First-principles data

[DFT-r2SCAN] L12 Ni3Fe: magnetic moment per formula unit = 5.28 μB
[DFT-HSE06] tetragonal ZnGa2SnN4 (I-4): magnetic moment per formula unit = 0.00 μB
[DFT (LDA)] tetragonal Mo4IrCoSi2 (P-4m2) (remark: another spin order may be lower): magnetic moment per formula unit = 0.97 μB
[r2SCAN+rVV10] monoclinic In2Te2Se (Cc): magnetic moment per formula unit = 0.00 μB
[DFT-r2SCAN] cubic MnZrF6 (Fm-3m): magnetic moment per formula unit = 0.00 μB
[DFT-PBEsol] cubic SrMg2Cd (Fm-3m): magnetic moment per formula unit = 0.00 μB
[PBE+D3] orthorhombic perovskite TbFeO3 (remark: in its own antiferromagnetic order; 4f moments left out): magnetic moment per formula unit = 0.00 μB
[DFT-r2SCAN] orthorhombic Co6B (Cmcm): magnetic moment per formula unit = 9.68 μB
[DFT-r2SCAN] monoclinic K2NbO3(OH) (Cc): magnetic moment per formula unit = 0.00 μB
[WC] Ir2Co3Rh (Pmm2) (remark: another spin order may be lower): magnetic moment per formula unit = 4.93 μB
[optB86b-vdW] orthorhombic Bi2ZnO4 (Cmmm): magnetic moment per formula unit = 0.00 μB
[HSEsol] tetragonal NaAg4Zn7In4Te16 (I-4): magnetic moment per formula unit = 0.00 μB
[r2SCAN+rVV10] tetragonal LaBiTe (P4/nmm): magnetic moment per formula unit = 0.00 μB
[DFT-PBEsol] rhombohedral W2Co3Ir (R-3m) (remark: another spin order may be lower): magnetic moment per formula unit = 2.18 μB
[PBEsol+SOC] orthorhombic Ca2Fe3CoSi4 (C222) (remark: another spin order may be lower): magnetic moment per formula unit = 2.98 μB
[DFT-r2SCAN] monoclinic NaMgBO3 (C2/m): magnetic moment per formula unit = 0.00 μB
[PBE0] SrAcGaTiO6 (P42/mmc): magnetic moment per formula unit = 0.00 μB
[DFT-r2SCAN] orthorhombic ZnHfNb2N4 (Pnnm): magnetic moment per formula unit = 0.00 μB
[r2SCAN+rVV10] monoclinic Tl2Cu2SiO4 (C2/c): magnetic moment per formula unit = 0.00 μB
[r2SCAN+U] InV2O5 (Cmcm): magnetic moment per formula unit = 3.00 μB
[DFT-PBE] trigonal LaBi2TiO6 (P3m1) (remark: another spin order may be lower): magnetic moment per formula unit = 0.98 μB
[DFT-r2SCAN] rhombohedral Y2AsSe (R-3m): magnetic moment per formula unit = 0.00 μB
[DFT-r2SCAN] SrB3C3 (Pm-3n): magnetic moment per formula unit = 0.00 μB
[DFT-r2SCAN] hexagonal Ti6BeBi2 (P-62m) (remark: the magnetic order is undecided): magnetic moment per formula unit = 0.00 μB